First-principles data

Crystal, Space group, Case, Functional, Result
Sr2Zn5Sn3, "Ibam, No. 72", -, DFT-r2SCAN, absorptive part ε_2 of the interband dielectric function averaged from 800 to 2500 nm 29
LiRuO3(11-20) surface, "R-3c, No. 167", 7.6 Å thick layer, DFT-PBEsol, γ_surf 1.3 J m⁻²